First-principles data

Task: estimate the r²SCAN result for tetragonal AgIn2Sc (P4/mmm, No. 123).
Answer: zz component of the Sc electric-field-gradient tensor in its principal axis system -0.12 ×10²¹ V/m², quadrupole asymmetry parameter for scandium 0.00, size of the Sc NMR quadrupolar coupling CQ 0.632 MHz, highest NQR transition frequency for Sc 0.135 MHz, zz component of the Ag electric-field-gradient tensor in its principal axis system 1.75 ×10²¹ V/m² and quadrupole asymmetry parameter for silver 0.00

Q: What does HSE06 give for orthorhombic F6Fe2Mg (Pnnm, No. 58)?
A: The highest Fe on-site moment magnitude within atom-centered spheres is 3.47 Bohr magnetons.

Task: estimate the r²SCAN result for the (111) surface of orthorhombic CaCu4O8Sr3 (Pmmm, No. 47) (terminated by half a layer of SrO, with CuO, SrO, CuO and CaO beneath).
Answer: energy of occupied surface states above the valence band maximum 0.12 eV and azimuthally averaged tensile surface stress 0.4 N/m

Q: What does r²SCAN give for monoclinic C2F3LiN4Pr2 (C2/c, No. 15)?
A: The Fröhlich polaron constant α of conduction electrons is 3.69, the polaronic binding energy of a conduction electron is 207 meV, the m*_pol (electron) is 3.2 m_0 and the effective longitudinal optical phonon frequency is 53 meV.

Q: What does r²SCAN give for Y3Au4In7 (C2/m)?
A: The number of electrons in occupied 4d states per Y atom is 2.0, the EF-referenced center of mass of the occupied Y 4d partial DOS is -2.29 eV, the number of electrons in occupied 5d states per Au atom is 9.5, the EF-referenced center of mass of the occupied Au 5d partial DOS is -5.22 eV, the number of electrons in occupied 5s states per In atom is 1.1 and the EF-referenced center of mass of the occupied In 5s partial DOS is -6.05 eV.

Task: estimate the r²SCAN result for tetragonal NbNi9Sn2 (P4/mmm, No. 123).
Answer: Nb-4d N(EF) per eV per Nb atom 0.30, Ni-3d N(EF) per eV per Ni atom 0.33, Sn-5s N(EF) per eV per Sn atom 0.004 and Sn-5p N(EF) per eV per Sn atom 0.32

Task: estimate the r²SCAN result for U3NiRu2Al3 (P-62m).
Answer: plasma frequency 1.21 eV, vF,rms 1.67 ×10⁵ m/s, ρλ 60.9 ×10⁻¹⁶ Ω m², minimum plasma energy ħω_p 1.20 eV, ωp,max 1.24 eV and ρ0λ along the best axis 59.0 ×10⁻¹⁶ Ω m²

Q: What does WC give for L12 FePd3 (FM)?
A: The V/N is 14 Å³/atom.

Task: estimate the r²SCAN+U result for orthorhombic Ga2MnO8W (Cmmm, No. 65) (T = 600 K).
Answer: κ_lat (a axis) 4.3 W m⁻¹ K⁻¹, b-axis lattice thermal conductivity 2.6 W m⁻¹ K⁻¹ and c-axis lattice thermal conductivity 4.7 W m⁻¹ K⁻¹

Q: What does r²SCAN give for monoclinic Ag4Al2Y3 (C2/m, No. 12)?
A: The σ_abs/V for a small spherical nanoparticle in water at λ = 400–700 nm is 31 μm²/μm³ and the σ_abs/V for a small spherical nanoparticle in water at λ = 700–1350 nm is 5.2 μm²/μm³.

Task: estimate the GAM result for Sr2Hg2InGa5 (C2).
Answer: V/N 26 Å³/atom

Q: What does HSE06+SOC give for electrons in SrAgSeF (P4/nmm)?
A: The absolute Seebeck coefficient S(T = 600 K) at doping level N = 1e+18 cm⁻³ is -430 μV K⁻¹, the absolute Seebeck coefficient S(T = 600 K) at doping level N = 1e+19 cm⁻³ is -238 μV K⁻¹ and the absolute Seebeck coefficient S(T = 600 K) at doping level N = 1e+20 cm⁻³ is -86 μV K⁻¹.

Task: estimate the r²SCAN+rVV10 result for F-43m ScPtSb(110) on I-42d CuGaS2(110).
Answer: work of separation W_sep 1.10 J/m^2, shortest interfacial contact distance 2.46 Å and interface dipole -0.995 eV

Q: What does r²SCAN+rVV10 give for a film of ThTe(110) (Pm-3m) on TlInS2(10-12) (P6_3/mmc)?
A: The shortest interfacial contact distance is 2.73 Å and the interface dipole is -1.78 eV.

Q: What does r²SCAN give for orthorhombic NbO5P (Pnma, No. 62)?
A: The electron effective mass is 4.00 m_0.

Task: estimate the r²SCAN+rVV10 shifted to the HSE06 gap result for triclinic C6H14Cl5MoN2O2 (P-1, No. 2).
Answer: long-wavelength limit of the optical refractive index n∞ 1.76, high-frequency dielectric constant 3.10, optical constant n at 589 nm 1.80, birefringence in the long-wavelength limit 0.106, 589 nm birefringence 0.114 and Abbe value 25

Q: What does r²SCAN+rVV10 with HSE06 band edges give for Se vacancy in CsTeSe3 (P21/c) (site 4e at 0.35 0.01 0.71) (remark: further charges may be stable)?
A: The (2−/0) thermodynamic transition level above the valence band edge is 0.69 eV and the (2−/0) thermodynamic transition level below the conduction band edge is 0.62 eV.

Task: estimate the r²SCAN+rVV10 result for monoclinic Gd2O5Sn (Cm, No. 8).
Answer: V/N 14 Å³/atom

Task: estimate the GW (G0W0@r²SCAN) result for rhombohedral In2MgSe4 (R-3m, No. 166).
Answer: computed band gap 1.7 eV

Q: What does r²SCAN give for cubic HfMgRhZn (F-43m, No. 216)?
A: The real part of the dielectric function at 633 nm is 0.75 and the dielectric loss factor ε″ at 633 nm wavelength is 7.2.

Q: What does HSE06 give for Ag2ZnSiTe4 (I-4) (temperature: 300)?
A: The lattice thermal conductivity along the most conductive direction at 300 K from the Boltzmann transport equation with HSE06 is 1.41 W m⁻¹ K⁻¹, the mean lattice contribution to the thermal conductivity at 300 K with all elements monoisotopic (Boltzmann equation, HSE06) is 1.42 W m⁻¹ K⁻¹, the relative weight of the four-phonon channel in the scattering of phonons that carry heat, from HSE06-based Boltzmann transport at 300 K is 21.3 %, the cutoff MFP giving half of the total lattice thermal conductivity at 300 K by the BTE with the HSE06 hybrid functional is 74.2 nm, the aa component of the lattice thermal conductivity tensor at 300 K (phonon Boltzmann equation, DFT-HSE06) is 1.41 W m⁻¹ K⁻¹ and the b-axis lattice thermal conductivity at 300 K (HSE06, phonon BTE) is 1.41 W m⁻¹ K⁻¹.

Q: What does r²SCAN give for trigonal Ge2SiSn3 (P3m1, No. 156)?
A: The softest optical mode frequency at q = 0 (negative if unstable) is 44.43 cm-1, the average lattice thermal conductivity at 300 K is 37.09 W m⁻¹ K⁻¹, the κ_lat ⊥ c at 300 K is 37.99 W m⁻¹ K⁻¹, the κL,c(300 K) is 35.30 W m⁻¹ K⁻¹ and the directionally averaged lattice thermal conductivity at 300 K without isotope scattering is 40.88 W m⁻¹ K⁻¹.

Task: estimate the r²SCAN result for the (001) surface of orthorhombic CoGe4Mn11 (Pmm2, No. 25).
Answer: surface energy per unit area 1.2 J/m^2

Q: What does r²SCAN give for hexagonal Ir3Rh3W2 (P-6m2, No. 187)?
A: The zz component of the Rh electric-field-gradient tensor in its principal axis system is -1.88 ×10²¹ V/m².